Computed values

Q: What does r2SCAN give for MgCa$_2$Si$_2$O$_7$ (space group P2$_1$/c)?
A: The volume of the unit cell is 589.9 Å³ and the number of atoms in the cell is 48.

Q: What does PBEsol give for Ta3MoO8 (space group I4/mmm)?
A: The unit cell volume is 241.4 Å³ and the number of formula units Z is 2.

Task: estimate the HSE06 result for SrPd2Pt2Ag (space group Imm2).
Answer: volume of the unit cell (12 atoms) 222.4 Å³ and volume per atom 18.54 Å³

Task: estimate the r2SCAN+rVV10 result for PtSn$_2$WS$_8$ (space group P2/m).
Answer: cell volume V 251.9 Å³ and number of atoms in the cell 12

Task: estimate the r2SCAN result for Pb$_4$Ni$_2$Pt (space group R$\bar{3}$m).
Answer: conventional cell volume (hexagonal axes) 452.9 Å³ and number of atoms in the cell 21

Q: What does PET-MAD-S 1.6 (machine-learned potential) give for RuCoSi2 (space group P4/mmm)?
A: The unit-cell volume is 45.61 Å³ and the number of atoms in the cell is 4.

Q: What does MACE-MPA-0 (machine-learned potential) give for PdCoSi$_4$ (space group R$\bar{3}$m)?
A: The volume of the conventional unit cell (hexagonal axes) is 523.3 Å³ and the number of formula units Z is 6.

Q: What does SevenNet-0 (machine-learned potential) give for AlB3N2P2 (space group P3m1)?
A: The unit cell volume is 79.53 Å³ and the number of atoms in the cell is 8.

Task: estimate the r2SCAN+rVV10 result for Mg$_2$LaSb$_2$ (space group P$\bar{3}$m1).
Answer: unit cell volume (Z = 1) 143.8 Å³ and volume per atom 28.77 Å³

Q: What does r2SCAN give for GaCoFe$_{14}$ (space group Cmmm)?
A: The unit cell volume is 377.0 Å³, the number of formula units Z is 2 and the volume per atom is 11.78 Å³.

Task: estimate the r2SCAN+U result for delafossite FeAgO$_2$ (space group R$\bar{3}$m).
Answer: unit cell volume (hexagonal axes) 149.8 Å³ and number of formula units Z 3

Task: estimate the r2SCAN+rVV10 result for C17H17ClN2O (space group P-1).
Answer: unit cell volume 717.4 Å³, number of atoms in the cell 76 and volume per atom 9.440 Å³